Computed values

The (201) surface of L10 CuAu (space group P4/mmm) was studied in r²SCAN, where its surface energy equals 1.26 J/m2.
Within r2SCAN+U, Ba2CoSbO6 (space group I4/mmm) (at 600 K) is found to have a lattice thermal conductivity within one 100 nm grain (a) of 1.9 W/(m K), a lattice thermal conductivity within one 100 nm grain (b) of 1.9 W/(m K) and a lattice thermal conductivity within one 100 nm grain (c) of 2.9 W/(m K).
C10H18N2O6Zn2 (space group P2_1/c) was studied in r2SCAN+rVV10, where its electrons per atom (filled shells, N 2p) equals 3.6, its band centre from the valence band top (filled shells, N 2p) equals -4.85 eV, its electrons per atom (filled shells, H 1s) equals 0.7, its band centre from the valence band top (filled shells, H 1s) equals -5.11 eV, its electrons per atom (filled shells, Zn 3d) equals 9.9 and its band centre from the valence band top (filled shells, Zn 3d) equals -4.23 eV.
Measurements on Ni2ZrGa (Fm-3m) find a band gap of 0 eV (L2_1 Heusler, a metal, no gap). Heusler Ni2ZrGa (space group Fm-3m) was studied in r²SCAN, where its calculated band gap equals 0.00 eV.
The point defect Si_i in Ag2SiSe3 (space group P2_1/c) (at the defect's most favorable μ limit) was studied in r2SCAN with HSE06 band edges (remark: further charges may be stable), where its formation energy with Fermi level at valence band top (charge +3) equals 1.51 eV, its formation energy with Fermi level at valence band top (charge +2) equals 1.21 eV, its formation energy with Fermi level at valence band top (charge +1) equals 1.80 eV, its formation energy with Fermi level at valence band top (charge 0) equals 2.37 eV and its formation energy with Fermi level at valence band top (charge -1) equals 3.83 eV.
1L-MoSe2 supported on Td-WTe2 was studied in r2SCAN+rVV10 with HSE06 band edges (remark: this method failed a lab check: a barrier's change between two contacts, against spectra), where its electron barrier equals 0.855 eV and its hole barrier equals 0.95 eV.
Within r²SCAN, BaSr2BiO6 (space group P21/c) is found to have a net magnetic moment of 0.10 μB/atom.
YBiCoS5 (space group Cmme) was studied in r2SCAN+rVV10, where its formation energy equals -0.77 eV/atom.